Computed values

With HSE, we obtain for Ga₃MoN₂₀O₅₆ in No. 1 a theoretical band gap of 1.81 eV.
With HSE, we obtain for Li₈Sb₂Se in No. 71 a theoretical band gap of 1.28 eV.
With LDA, we obtain for NiAs-type NbS in P63/mmc (at 5 GPa) a theoretical band gap of 0.00 eV.
Calculations on HgCr₂N in No. 59 with HSE yield a theoretical band gap of 0.00 eV.
With HSE, we obtain for CdTe₂O₅ in No. 15 a theoretical band gap of 3.34 eV.
Calculations on Hg2Zn2STe3 in R3m with HSE yield a theoretical band gap of 0.41 eV.
Calculations on CdAg₂SiSe₄ in No. 121 (-0.5% uniaxial strain parallel to [001]) with B3LYP+SOC yield a theoretical band gap of 1.44 eV.
Calculations on Cr₂MnNa₂O₆ in No. 12 with HSE yield a theoretical band gap of 3.31 eV.
Calculations on SrTlF₅ in No. 15 with HSE yield a theoretical band gap of 4.94 eV.
Calculations on Zn₂CuSbSe₄ in No. 121 with HSE yield a theoretical band gap of 0.96 eV.
Calculations on ordered Sn₀.₅Ge₀.₅Pb₂ in No. 164 (pressurized to 1 GPa) with GGA-PBEsol yield a theoretical band gap of 0.00 eV.
With HSE, we obtain for beta-UNa₂O₄ in No. 61 a theoretical band gap of 4.04 eV.
With HISS, we obtain for the (010) facet of VTaGe in No. 62 (d_slab = 6.8 Å) a theoretical band gap of 0.00 eV.
With r²SCAN, we obtain for Sn₂InLu in No. 129 (sheared by +4.5% between the [110] and [001] axes) a theoretical band gap of 0.00 eV.
Calculations on C3H7N3O5 in C2/c with HSE yield a theoretical band gap of 6.71 eV.
With SCAN, we obtain for Zn₂IrSc₃ in No. 123 a theoretical band gap of 0.00 eV.